| compound | space group | functional | result |
|---|---|---|---|
| Sn | Pm-3m | PBEsol | cell volume (1 atom) 27.79 Å³ |
| orthorhombic Au<sub>3</sub>PSe<sub>4</sub> | Pmn2<sub>1</sub>, No. 31 | r²SCAN | cell volume (Z = 2) 396.1 Å³ |